Simulation summary

Within r2SCAN, BaCuSi2P3 in P2_1/m is found to have a rate of change of band-gap energy with temperature at 300 K of -0.14 meV/K, a zero-point renormalization of the band gap of -51 meV, a band gap renormalization at 300 K of -77 meV, an Eg(300 K) − Eg(0 K) of -26 meV and an average ion-clamped dielectric constant of 9.50. 1:2 ordered perovskite Ba3MgNb2O9 was studied in r2SCAN, where its constant-volume temperature coefficient of the bandgap at 300 K equals -0.42 meV/K, its band gap ZPR at fixed lattice parameters equals -460 meV and its electron-phonon renormalization of the band gap at 300 K (fixed lattice) equals -514 meV.